[r2SCAN meta-GGA] B₆Ni₂₀Sc₃ (Fm3̄m, no. 225): density ρ = 7.79 g/cm3, signed distance to the hull of all other phases (positive above) = -25 meV atom⁻¹, cohesive energy E_c = 5.34 eV/atom, N(E_F) = 0.56 per eV per atom
[PBE+D3(BJ)] Cr₂MoS₆ (C2/m, no. 12), atomically thin sheet, 2 layers: cleaving energy = 0.58 J m-2